First-principles data

* Rb2USi4O12 (P-1): r2SCAN C24 -6.0 GPa, C25 1.4 GPa, C26 -16.2 GPa, C34 12.9 GPa, C35 15.3 GPa, C36 -5.8 GPa
* MoRu6Al5 (#71): r2SCAN C44 121 GPa, C55 121 GPa, C66 122 GPa
* Y2FeIr4Si3 (#115): r2SCAN C11 263 GPa, C12 159 GPa, C13 148 GPa, C33 269 GPa, C44 71.2 GPa, C66 95.0 GPa
* BiZrO4 (P-1): r2SCAN C11 244 GPa, C12 93.5 GPa, C13 96.7 GPa, C22 222 GPa, C23 78.7 GPa, C33 240 GPa
* Sr2Zn3AlGe4 (#115): r2SCAN C11 94.2 GPa, C12 62.1 GPa, C13 33.6 GPa, C33 131 GPa, C44 50.2 GPa, C66 31.5 GPa
* Ca3Au2Sb2 (#12): r2SCAN+rVV10 C44 30.3 GPa, C55 31.8 GPa, C66 23.2 GPa, C15 12.0 GPa, C25 1.1 GPa, C35 15.8 GPa
* A-site-ordered perovskite SrCu3Sn4O12: r2SCAN C11 354 GPa, C12 121 GPa, C44 87.4 GPa
* SnVSbO6 (P-31c): r2SCAN+U C11 351 GPa, C12 163 GPa, C13 147 GPa, C33 262 GPa, C44 130 GPa, C15 3.2 GPa